First-principles data

Compound & Space group & Theory & Result \\
\hline
RuNi3Cu4 & Cmm2 & DFT-PBEsol & unit-cell volume 180.5 Å³; number of formula units Z 2 \\
ScSBr & R3m, No. 160 & HSE06+D3 & cell volume (hexagonal axes, Z = 3) 215.7 Å³; volume per atom 23.97 Å³ \\
LiMn$_{4}$AsTe$_{3}$ & P222$_{1}$, No. 17 & r²SCAN+rVV10 & cell volume V (Z = 2) 463.3 Å³ \\
vacancy-ordered double perovskite cesium hexachloroplumbate(IV) & Fm$\bar{3}$m, No. 225 & MACE-MPA-0 (machine-learned potential) & unit cell volume 1311 Å³; number of atoms in the cell 36; volume per atom 36.42 Å³ \\
α-magnesium orthosilicate & - & BLYP & unit cell volume (28 atoms) 304.9 Å³ \\
CrMoN$_{2}$ & P6$_{3}$/mmc, No. 194 & MACE-MPA-0 (machine-learned potential) & volume of the conventional unit cell 74.58 Å³; number of atoms in the cell 8 \\
BaCa$_{2}$Zn$_{2}$MgCd & R3m, No. 160 & DFT-r2SCAN & unit-cell volume (hexagonal axes) 647.0 Å³; number of formula units Z 3 \\
CaNi$_{2}$In$_{2}$ & C2/m, No. 12 & DFT-PBEsol & unit-cell volume 195.9 Å³; number of atoms in the cell 10 \\
RhCoPt$_{2}$ & C2/m, No. 12 & DFT-PBEsol & volume of the unit cell 109.9 Å³; number of formula units Z 2; volume per atom 13.74 Å³ \\
Hf2TiNbO8 & I-4m2 & DFT-PBE & cell volume V 251.8 Å³; number of formula units Z 2 \\
HZO (HfZrO$_{4}$) & Pc, No. 7 & PET-MAD-S 1.6 (machine-learned potential) & unit cell volume 135.1 Å³; number of atoms in the cell 12 \\
NbNi$_{2}$Se$_{3}$ & P2$_{1}$/m, No. 11 & r²SCAN+rVV10 & unit cell volume 230.3 Å³; number of formula units Z 2 \\